First-principles data

At the r2SCAN level, TiNiZn2 [F-43m] shows a R(450 nm) of 53 %, a R(550 nm) of 45 %, a R(633 nm) of 49 % and a R(650 nm) of 50 %.
According to r2SCAN, Ca3AgAu4 [P4/mmm] has a R(450 nm) of 60 %, a R(550 nm) of 63 %, a R(633 nm) of 63 % and a R(650 nm) of 61 %.
At the r2SCAN level, Hf2RuAl3 [R-3m] shows a R(450 nm) of 47 %, a R(550 nm) of 52 %, a R(633 nm) of 56 % and a R(650 nm) of 57 %.
At the r2SCAN level, SrPtAl2 [Cmcm] shows a R(450 nm) of 40 %, a R(550 nm) of 50 %, a R(633 nm) of 58 % and a R(650 nm) of 59 %.
According to r2SCAN, SrIrIn3Ga [Pmma] has a R(450 nm) of 56 %, a R(550 nm) of 59 %, a R(633 nm) of 60 % and a R(650 nm) of 60 %.
At the r2SCAN level, Heusler YbPd2Sn shows a R(450 nm) of 34 %, a R(550 nm) of 60 %, a R(633 nm) of 65 % and a R(650 nm) of 65 %.
According to r2SCAN, La2Pd2Ga [P4/mbm] has a R(450 nm) of 45 %, a R(550 nm) of 49 %, a R(633 nm) of 54 % and a R(650 nm) of 55 %.
At the r2SCAN level, Na2RhP2 [P4/mbm] shows a R(450 nm) of 29 %, a R(550 nm) of 30 %, a R(633 nm) of 27 % and a R(650 nm) of 24 %.